DFT-r2SCAN predicts that Sc2Ti2SbAs (I4mm, tetragonal) has a magnetic moment of 0.00 μB per formula unit.
r2SCANh gives Ba2LuBiO6 (R-3) a magnetic moment per formula unit of 0.00 μB.
r2SCAN+rVV10 gives cubic strontium nickelate (remark: doubtful) a magnetic moment of 1.39 μB/formula unit.
DFT-r2SCAN gives Zr4BN2 (Cmcm, orthorhombic) a magnetic moment of 0.00 μB per formula unit.
DFT-r2SCAN gives Mg2Pd (Pnma, orthorhombic) a magnetic moment of 0.00 μB/formula unit.
DFT-HSE06 predicts that MnFeCu4Ga6 (I4/mmm, tetragonal) (remark: another spin order may be lower) has a total magnetic moment per formula unit of 5.05 μB.
DFT-r2SCAN predicts that CaPdIn2 (Cmcm, orthorhombic) has a magnetic moment of 0.00 μB/formula unit.
DFT-r2SCAN gives CuAuCdO (P4mm, tetragonal) a net moment of 0.00 μB/formula unit.